Simulation summary

formula  symmetry  theory  remark  result
TaSe  R-3m  r²SCAN+rVV10  -  M_tot per f.u. 0.00 μB
EuC₂  I4/mmm  r²SCAN  other calculations of this phase find no net moment  magnetic moment 6.83 μB/formula unit
Lu₂Hf₂Ni₃As₈  P4̄m2  GGA-PBE  -  total magnetic moment 0.00 μB/formula unit
CaRh₃Zn₂  P6/mmm  GGA-PBEsol  -  net magnetic moment 0.00 μB per formula unit
Si₂(CN₂)N₂  Cmc2₁  r²SCAN  -  net magnetic moment 0.00 μB per formula unit
CaIr₄Be₂Zn₂  I4/mmm  r²SCAN  -  magnetic moment 0.00 μB per formula unit
USbTe  P4/nmm  r²SCAN  -  magnetic moment 2.63 μB per formula unit
Zr₂CoNiGe₂  P4̄m2  AM05  -  magnetic moment 0.43 μB/formula unit
CsIrSe2  R-3m  r²SCAN  -  total magnetic moment 0.00 μB per formula unit
NiSb₂O₆  P321  r²SCAN+U  -  total spin moment 0.67 μB per formula unit
Ca₂Ir₅B₂As  P4/mbm  r²SCAN  -  M_tot per f.u. 0.00 μB
AgMnSbO₄F₂  P2₁/c  r²SCAN+U+rVV10  -  total magnetic moment 0.00 μB/formula unit
ZrSnMoO₆  Cm  GGA-PBEsol  another spin order may be lower  total spin moment 1.87 μB/formula unit
HBO  I4₁md  r²SCAN  -  magnetic moment per formula unit 0.00 μB
NbMo2Co3  P-6m2  r²SCAN  another spin order may be lower  total spin moment per formula unit 2.69 μB
MnS₂  Pa3̄  TM  other calculations of this phase find no net moment  magnetic moment 1.00 μB/formula unit
orthorhombic LuFeO3  Pnma  r²SCANh  -  magnetic moment 0.00 μB/formula unit
CsSb₄O₆I  P6/mmm  vdW-DF3-opt2  -  total spin moment per formula unit 0.00 μB
CaPb₃Te₄  Pm3̄m  r²SCAN  -  magnetic moment 0.00 μB per formula unit
Na₂Ni₅CoO₁₂  P2/m  r²SCAN+U  the magnetic order is undecided  M_tot per f.u. 1.0 μB
HgHSF  P2₁/m  HSE06+D3  -  magnetic moment per formula unit 0.00 μB
YAl₃N₄  I4̄2m  r²SCAN  -  magnetic moment 0.00 μB per formula unit
Pr₂CuNi₃B₄  C222  HISS  another spin order may be lower  magnetic moment 6.02 μB per formula unit
MgGd₂Ge₂  P4/mbm  GGA-PBEsol  other calculations of this phase find no net moment  total spin moment per formula unit 14.2 μB